Simulation summary

crystal & symmetry & method & remark & result \\
\hline
SrCdSnH2 & P3m1 & RPBE & - & cell volume (Z = 1) 103.8 Å³ \\
ScWF6 & #225 & PBEsol & - & cell volume 524.9 Å³; number of formula units Z 4 \\
FePtMn3Ni3 & Pm & PET-OMat-S (machine-learned potential) & - & cell volume 99.82 Å³; number of formula units Z 1 \\
Zn5HgS6 & P3m1 & PET-OMat-S (machine-learned potential) & - & cell volume (12 atoms) 254.7 Å³; volume per atom 21.23 Å³ \\
Ba2YTaO6 & #225 & PBEsol & - & cell volume (40 atoms) 595.8 Å³; volume per atom 14.89 Å³ \\
Li2CrF6 & #136 & PET-OMat-S (machine-learned potential) & - & cell volume 195.1 Å³; number of formula units Z 2 \\
Cd3GeI8 & #166 & rVV10 & - & cell volume (hexagonal axes, Z = 3) 1323 Å³ \\
Sr6NiZn3 & #71 & r2SCAN & - & cell volume (40 atoms) 1345 Å³; volume per atom 33.63 Å³ \\
La3Mg2Co & Cmmm & r2SCAN & - & cell volume 348.4 Å³; number of formula units Z 2 \\
SbAs2P9 & #1 & r2SCAN+D3(BJ) & - & cell volume 239.9 Å³; number of formula units Z 1 \\
Sr5Fe5O14 & #47 & r2SCAN & - & cell volume 569.3 Å³; number of formula units Z 2 \\
CrNiP & #189 & r2SCAN & - & cell volume 107.5 Å³; number of formula units Z 3 \\
CrAl6 & #63 & r2SCAN & - & cell volume 439.9 Å³; number of formula units Z 4 \\
Ti3S3SeTe2 & #157 & vdW-DF3-opt1 & - & cell volume (9 atoms) 196.1 Å³ \\
W2AgRh & #25 & HSE06 & - & cell volume 60.74 Å³; number of atoms in the cell 4 \\
Ir2Pt & I4/mmm & r2SCAN & - & cell volume 87.54 Å³; number of formula units Z 2 \\
Sn2GeSiTe8 & #47 & PET-OMAD-S (machine-learned potential) & - & cell volume 382.8 Å³; number of formula units Z 1; volume per atom 31.90 Å³ \\
PoCl & #12 & HSE06+D3(BJ) & - & cell volume (Z = 8) 466.0 Å³ \\
epsilon-Bi2O3 & - & PET-MAD-S 1.6 (machine-learned potential) & - & cell volume 358.9 Å³; number of formula units Z 4 \\
V3Cr & Fm-3m & PBEsol & - & cell volume (Z = 4) 198.5 Å³ \\
LaSc5Rh4 & P4/mmm & r2SCAN+rVV10 & - & cell volume (10 atoms) 189.8 Å³ \\
TaTiRu2 & P4/mmm & PET-OMat-S (machine-learned potential) & - & cell volume 61.06 Å³; number of atoms in the cell 4; volume per atom 15.26 Å³ \\
defect chalcopyrite CdGa2S4 & #82 & r2SCAN & - & cell volume (14 atoms) 319.6 Å³ \\
CuAu-ordered GaP0.5As0.5 & - & GFN1-xTB (tight binding) & - & cell volume (4 atoms) 92.64 Å³ \\
HfZrSe4 & #12 & PBE+D3(BJ) & - & cell volume 290.7 Å³; number of formula units Z 2 \\
HfScAu8Zn2 & P-1 & r2SCAN+SOC & - & cell volume 207.7 Å³; number of formula units Z 1 \\
Pb6SeTe5 & #164 & SevenNet-l3i5 (machine-learned potential) & - & cell volume 413.7 Å³; number of formula units Z 1 \\
In2AlBSb2As2 & #35 & PBE & - & cell volume 423.4 Å³; number of formula units Z 2 \\
In2PAs & #156 & PBE+D4 & - & cell volume 109.0 Å³; number of formula units Z 1; volume per atom 27.25 Å³ \\
zinc-blende SnC & - & vdW-DF-cx & - & cell volume (Z = 4) 129.8 Å³ \\
InSb3O6 & Pbca & r2SCAN+rVV10 & - & cell volume 1277 Å³; number of formula units Z 8 \\
ScPd2Sb & #139 & mBEEF & doubtful: it relaxed to a cell whose proportions differ from the given one's by over 8% & cell volume (Z = 2) 139.8 Å³; volume per atom 17.47 Å³ \\